{"compound": "Ge3Si", "space_group": "P-3m1", "method": "GFN1-xTB (tight binding)", "cell volume (8 atoms) [Å³]": 189.7, "volume per atom [Å³]": 23.71}
{"compound": "monoclinic RbFeGe3O8", "space_group": "C2", "method": "PBE+U", "cell volume [Å³]": 915.2, "number of atoms in the cell": 52}
{"compound": "Y4CuSeS2", "space_group": "P2/m", "method": "r2SCAN", "cell volume (Z = 1) [Å³]": 179.1, "volume per atom [Å³]": 22.39}
{"compound": "orthorhombic RuBr2F", "space_group": "Immm", "method": "r2SCAN+rVV10", "cell volume (Z = 2) [Å³]": 173.0, "volume per atom [Å³]": 21.63}
{"compound": "tetragonal Ta8Ru3Zn", "space_group": "P4/mmm", "method": "r2SCAN", "cell volume [Å³]": 197.9, "number of formula units Z": 1}
{"compound": "tetragonal Al4C2SeS", "space_group": "I-4", "method": "r2SCAN", "cell volume [Å³]": 253.3, "number of formula units Z": 2}
{"compound": "orthorhombic BeB2P3", "space_group": "Imm2", "method": "r2SCAN", "cell volume [Å³]": 152.2, "number of formula units Z": 2}
{"compound": "CdSe", "space_group": "P63/mmc", "method": "PBEsol", "cell volume [Å³]": 91.04, "number of atoms in the cell": 4}